Calculated properties

Crystal & Space group & System & Functional & Remark & Result \\
\hline
Pn$\bar{3}$m SiC$_2$N$_4$(100) (distorted by relaxation)/Pm$\bar{3}$m RuAl(100) & - & - & r2SCAN+rVV10 & an idealized interface; this method failed its lab check & ion-clamped inverse interfacial capacitance C$_i$⁻¹ -7.4 m²/F; interface contribution to EOT (frozen ions) -2.5 Å \\
HfGeS$_4$ & C2/m & - & r2SCAN & - & compression modulus 20 GPa \\
Cd2Zn2Te3S & C2 & - & strained cells' levels (r2SCAN, without spin-orbit coupling) & - & electron deformation potential 5.4 eV \\
InRb$_7$Br$_4$F$_4$ & R3m & - & r2SCAN & - & average volume per atom 30.5 Å3/atom \\
Ca4Au2Ge & R-3m & (10-11) surface, 12.9 Å film & r2SCAN & - & density of electronic states g(E) within roughly 0.2 eV on either side of the Fermi level 0.409 states/eV per atom \\
Tm$_2$PrNa$_3$S$_6$ & C2/m & - & r2SCAN & - & m$_e$* (DOS) 1.4 m0; CB effective density of states at 300 K 4.3e+19 cm⁻³; energy separation between the two lowest conduction bands 0.37 eV; effective mass of holes 1.2 m0; m$_h$* (DOS) 2.3 m0; N$_v$ at 300 K 8.6e+19 cm⁻³ \\
CoTi2O5 & Cmcm & - & r2SCAN+DMFT at 600 K with no U on the anions & - & optical absorption edge of the insulator at α = 5 μm⁻¹ from dynamical mean-field theory 2.9 eV; DMFT-calculated solar absorptivity of the insulator at a film thickness of 200 nm 12 %; DMFT absorption coefficient at 633 nm 0.0 per μm; 633 nm optical reflectivity within DMFT 17 %; energy gap of the paramagnetic state in the DFT+DMFT calculation of optical properties 2.3 eV \\
ordered PbS$_{0.2}$Se$_{0.4}$Te$_{0.4}$ & I4mm & - & TM & - & calculated bandgap 0.38 eV \\